Calculations on HCoOCl (space group P63mc) (spins parallel) with DFT-PBEsol yield a magnetic moment per atom of 0.8 Bohr magnetons per atom.
Calculations on Rh1 S3 Sb1 (space group Pnma) (600 K) with DFT-r2SCAN yield a lattice thermal conductivity along the a axis within a single 100 nm grain of 0.88 W m-1 K-1, an intragrain lattice thermal conductivity along b for a grain size of 100 nm of 4.3 W m-1 K-1 and an intragrain lattice thermal conductivity along c for a grain size of 100 nm of 0.76 W m-1 K-1.